Ba2RhAu (P21/m)
functional: DFT-r2SCAN
elastic modulus c11: 47.4 GPa
elastic modulus c12: 27.5 GPa
elastic modulus c13: 22.5 GPa
elastic modulus c22: 49.3 GPa
elastic modulus c23: 24.2 GPa
elastic modulus c33: 55.5 GPa

Mg3Ni2Si4 (C2/m)
functional: DFT-r2SCAN
elastic modulus c46: -13.1 GPa

orthorhombic Sr6Ga5 (Immm, #71)
functional: DFT-r2SCAN
elastic modulus c44: 13.8 GPa
elastic modulus c66: 21.9 GPa

monoclinic SrMg3In2 (C2/m, #12)
functional: DFT-r2SCAN
elastic modulus c44: 24.4 GPa
elastic modulus c55: 22.5 GPa
elastic modulus c66: 29.8 GPa
elastic modulus c15: -9.1 GPa
elastic modulus c25: 3.0 GPa
elastic modulus c35: 0.8 GPa

C10H12CuN2O8S2 (P21/c)
functional: r²SCAN+rVV10
elastic modulus c46: 0.1 GPa

monoclinic Sr2Ag2Zn3 (C2/m, #12)
functional: DFT-r2SCAN
elastic modulus c44: 23.0 GPa
elastic modulus c55: 9.9 GPa
elastic modulus c66: 14.0 GPa
elastic modulus c15: -3.5 GPa
elastic modulus c25: 3.3 GPa
elastic modulus c35: -2.3 GPa

Sc2GeTe4 (C2/m)
functional: r²SCAN+rVV10
elastic modulus c11: 72.0 GPa
elastic modulus c12: 28.0 GPa
elastic modulus c13: 25.3 GPa
elastic modulus c22: 81.1 GPa
elastic modulus c23: 25.0 GPa
elastic modulus c33: 77.4 GPa

BaCrRuP2 (I-4m2)
functional: DFT-r2SCAN
elastic modulus c11: 158 GPa
elastic modulus c12: 45.5 GPa
elastic modulus c13: 58.2 GPa
elastic modulus c33: 104 GPa
elastic modulus c44: 39.1 GPa
elastic modulus c66: 70.6 GPa

tetragonal BaSrCa2Zn (P4/mmm, #123)
functional: DFT-r2SCAN
elastic modulus c11: 32.1 GPa
elastic modulus c12: 10.3 GPa
elastic modulus c13: 9.3 GPa
elastic modulus c33: 32.7 GPa
elastic modulus c44: 8.5 GPa
elastic modulus c66: 9.5 GPa

Y3Pd2PtIn3 (P-62m)
functional: DFT-r2SCAN
elastic modulus c11: 136 GPa
elastic modulus c12: 84.4 GPa
elastic modulus c13: 88.6 GPa
elastic modulus c33: 105 GPa
elastic modulus c44: 43.6 GPa

orthorhombic Pt2P (Cmc2_1, #36)
functional: DFT-r2SCAN
elastic modulus c44: 28.5 GPa
elastic modulus c55: 58.3 GPa
elastic modulus c66: 70.0 GPa

triclinic C16H28N2O4 (P-1, #2)
functional: r²SCAN+rVV10
elastic modulus c24: -3.1 GPa
elastic modulus c25: -1.0 GPa
elastic modulus c26: -0.6 GPa
elastic modulus c34: 1.5 GPa
elastic modulus c35: 0.7 GPa
elastic modulus c36: 2.3 GPa

Ge2SbO6 (C2/c)
functional: DFT-r2SCAN
elastic modulus c11: 110 GPa
elastic modulus c12: 41.7 GPa
elastic modulus c13: 12.1 GPa
elastic modulus c22: 117 GPa
elastic modulus c23: 38.9 GPa
elastic modulus c33: 127 GPa

trigonal CaAgCuF6 (P-31c, #163)
functional: DFT-r2SCAN
elastic modulus c11: 110 GPa
elastic modulus c12: 70.2 GPa
elastic modulus c13: 46.2 GPa
elastic modulus c33: 48.0 GPa
elastic modulus c44: 19.0 GPa
elastic modulus c15: 1.8 GPa

orthorhombic MgHgSe2 (Pmn2_1, #31)
functional: r²SCAN+rVV10
elastic modulus c11: 73.2 GPa
elastic modulus c12: 44.6 GPa
elastic modulus c13: 38.9 GPa
elastic modulus c22: 67.8 GPa
elastic modulus c23: 34.8 GPa
elastic modulus c33: 81.7 GPa

Hf2Co12Si7 (P-6)
functional: DFT-r2SCAN
elastic modulus c11: 329 GPa
elastic modulus c12: 170 GPa
elastic modulus c13: 154 GPa
elastic modulus c33: 314 GPa
elastic modulus c44: 133 GPa

rhombohedral Sr2Ti7O16 (R-3, #148)
functional: DFT-r2SCAN
elastic modulus c15: 26.6 GPa

ilmenite-type MgSnO3 (R-3)
functional: DFT-r2SCAN
elastic modulus c15: -5.8 GPa

orthorhombic Bi2MnPtO8 (Cmmm, #65)
functional: DFT-r2SCAN
elastic modulus c44: 55.6 GPa
elastic modulus c55: 93.8 GPa
elastic modulus c66: 23.5 GPa

WFe4Pd (F-43m)
functional: DFT-r2SCAN
elastic modulus c11: 276 GPa
elastic modulus c12: 141 GPa
elastic modulus c44: 127 GPa

hexagonal TiCr6P4 (P-6m2, #187)
functional: DFT-r2SCAN
elastic modulus c11: 294 GPa
elastic modulus c12: 92.8 GPa
elastic modulus c13: 85.7 GPa
elastic modulus c33: 199 GPa
elastic modulus c44: 115 GPa

monoclinic Y6PSe5 (C2/m, #12)
functional: DFT-r2SCAN
elastic modulus c46: 24.5 GPa

monoclinic Y2MnSi2 (C2/m, #12)
functional: DFT-r2SCAN
elastic modulus c46: 1.4 GPa

monoclinic Fe5Co2 (C2/m, #12)
functional: DFT-r2SCAN
elastic modulus c11: 335 GPa
elastic modulus c12: 128 GPa
elastic modulus c13: 117 GPa
elastic modulus c22: 341 GPa
elastic modulus c23: 114 GPa
elastic modulus c33: 348 GPa

V2OF5 (P1)
functional: r²SCAN+U
elastic modulus c45: -0.7 GPa
elastic modulus c46: 1.0 GPa
elastic modulus c56: 29.2 GPa

monoclinic Fe7Ga3 (C2/m, #12)
functional: DFT-r2SCAN
elastic modulus c11: 196 GPa
elastic modulus c12: 157 GPa
elastic modulus c13: 95.0 GPa
elastic modulus c22: 175 GPa
elastic modulus c23: 148 GPa
elastic modulus c33: 218 GPa

ErPS4 (I41/acd)
functional: DFT-r2SCAN
elastic modulus c11: 68.7 GPa
elastic modulus c12: 34.8 GPa
elastic modulus c13: 28.8 GPa
elastic modulus c33: 105 GPa
elastic modulus c44: 28.6 GPa
elastic modulus c66: 28.2 GPa

Zr3O3N2 (Cm)
functional: DFT-r2SCAN
elastic modulus c46: -0.3 GPa

monoclinic Rh2SbTe3 (Pm, #6)
functional: DFT-r2SCAN
elastic modulus c46: -0.7 GPa

triclinic C9H14ClNO4S2 (P-1, #2)
functional: r²SCAN+rVV10
elastic modulus c45: -0.7 GPa
elastic modulus c46: -0.5 GPa
elastic modulus c56: 0.2 GPa